Computed values

Task: estimate the HSE06 result for BaSrHfS4 [P2_1/m].
Answer: ρ_calc 4.302 g/cm3, mean nearest-neighbor separation 2.563 Å, a 7.120 Å, unit-cell parameter b 7.017 Å, unit-cell edge length c 8.630 Å and conventional unit cell angle β 107.8 deg

Q: What does r²SCAN give for Ba3La2Sb4 [P21/m]?
A: The ρ_calc is 5.66 g/cm3, the decomposition energy ΔEd (compound minus competing phases) is 31 meV atom⁻¹ and the cohesive energy Ec is 4.08 eV per atom.

Task: estimate the r2SCAN+rVV10 result for chalcopyrite CuBS2.
Answer: ρ_calc 4.12 g/cm3, decomposition energy ΔEd (compound minus competing phases) -23 meV atom⁻¹ and cohesive energy Ec 4.61 eV per atom

Task: estimate the r2SCAN+U result for Ba2Mn(BO3)2 [R-3m].
Answer: ρ_calc 5.22 g/cm3